{"compound": "Bi6ZnO8(SO4)2", "space_group": "C2", "method": "DFT (r2SCAN)", "remark": "signs depend on the cell's orientation", "d14 [pC/N]": 4.3, "d16 [pC/N]": 6.8, "d21 [pC/N]": -0.1, "d22 [pC/N]": 12.5, "d23 [pC/N]": 3.5, "d25 [pC/N]": 1.7}
{"compound": "Cu2CdSiTe2Se2", "space_group": "Fmm2", "method": "r2SCAN+rVV10 and r2SCAN", "remark": "signs depend on the cell's orientation", "d15 [pC/N]": -4.4, "d24 [pC/N]": 4.2, "d31 [pC/N]": -1.2, "d32 [pC/N]": -0.7, "d33 [pC/N]": 2.2}
{"compound": "BaFe2(PO4)2", "space_group": "P1", "method": "r2SCAN+U and HSE06", "remark": "signs depend on the cell's orientation", "d21 [pC/N]": -0.6, "d22 [pC/N]": 0.4, "d23 [pC/N]": -0.4, "d24 [pC/N]": -7.5, "d25 [pC/N]": -0.5, "d26 [pC/N]": 5.2}
{"compound": "CaZnOSe", "space_group": "P6_3mc", "method": "DFT (r2SCAN)", "remark": "signs depend on the cell's orientation", "d15 [pC/N]": 16.9, "d31 [pC/N]": 5.4, "d33 [pC/N]": -7.8}
{"compound": "InPSeS3", "space_group": "P1", "method": "r2SCAN+rVV10 and r2SCAN", "remark": "signs depend on the cell's orientation", "d31 [pC/N]": -7.1, "d32 [pC/N]": 5.0, "d33 [pC/N]": 3.1, "d34 [pC/N]": 4.0, "d35 [pC/N]": 0.5, "d36 [pC/N]": -15.3}
{"compound": "FeTiO3 (iron titanium trioxide)", "space_group": "P1", "method": "r2SCAN+U and HSE06", "remark": "signs depend on the cell's orientation", "d21 [pC/N]": -0.3, "d22 [pC/N]": 1.4, "d23 [pC/N]": -0.8, "d24 [pC/N]": 0.8, "d25 [pC/N]": 0.3, "d26 [pC/N]": 2.1}
{"compound": "ZrPtSn", "space_group": "F-43m", "method": "DFT (r2SCAN)", "remark": "signs depend on the cell's orientation", "d14 [pC/N]": -0.2}
{"compound": "ZnFeSnF6", "space_group": "C2", "method": "r2SCAN+U and HSE06", "remark": "signs depend on the cell's orientation", "d34 [pC/N]": 31.2, "d36 [pC/N]": -16.6}
{"compound": "KGa3", "space_group": "I-4m2", "method": "DFT (r2SCAN)", "remark": "signs depend on the cell's orientation", "d15 [pC/N]": 4.4, "d31 [pC/N]": -0.1}
{"compound": "Li4Al3Ge3O12Br sodalite", "method": "DFT (r2SCAN)", "remark": "signs depend on the cell's orientation", "d14 [pC/N]": 4.7}
{"compound": "ZnInAlTe3Se", "space_group": "P1", "method": "r2SCAN+rVV10 and r2SCAN", "remark": "signs depend on the cell's orientation", "d11 [pC/N]": -0.9, "d12 [pC/N]": 0.6, "d13 [pC/N]": 0.6, "d14 [pC/N]": -4.4, "d15 [pC/N]": 1.7, "d16 [pC/N]": -0.2}
{"compound": "ZnBeSe2", "space_group": "P-4m2", "method": "DFT (r2SCAN)", "remark": "signs depend on the cell's orientation", "d15 [pC/N]": 2.2, "d31 [pC/N]": 0.8}
{"compound": "GaZrSbO6", "space_group": "P4_2nm", "method": "DFT (r2SCAN)", "remark": "signs depend on the cell's orientation", "d15 [pC/N]": -4.1, "d31 [pC/N]": -1.0, "d33 [pC/N]": 1.0}
{"compound": "TeSe3O", "space_group": "P1", "method": "r2SCAN+rVV10 and r2SCAN", "remark": "signs depend on the cell's orientation", "d21 [pC/N]": -36.2, "d22 [pC/N]": 31.7, "d23 [pC/N]": 30.1, "d24 [pC/N]": 42.1, "d25 [pC/N]": -13.7, "d26 [pC/N]": 40.5}
{"compound": "BaHfGe2O7", "space_group": "C2", "method": "DFT (r2SCAN)", "remark": "signs depend on the cell's orientation", "d34 [pC/N]": 0.2, "d36 [pC/N]": -7.6}
{"compound": "PdSnS", "space_group": "P2_13", "method": "DFT (r2SCAN)", "remark": "signs depend on the cell's orientation", "d14 [pC/N]": -1.4}
{"compound": "TiRhAs", "space_group": "F-43m", "method": "DFT (r2SCAN)", "remark": "signs depend on the cell's orientation", "d14 [pC/N]": -5.7}
{"compound": "Gd5Y11O24", "space_group": "P1", "method": "r2SCAN and HSE06", "remark": "signs depend on the cell's orientation", "d31 [pC/N]": 0.0, "d32 [pC/N]": 0.0, "d33 [pC/N]": 0.0, "d34 [pC/N]": -0.1, "d35 [pC/N]": 0.0, "d36 [pC/N]": 0.0}